DFT (PBEsol) predicts that SrAgAsO4 (space group Cmcm) has a minimum optical phonon frequency ω_min at the Γ point (imaginary modes negative) of 34.74 1/cm, an average electronic part of the relative permittivity of 3.825 and a polarization-averaged long-wavelength refractive index of 1.956.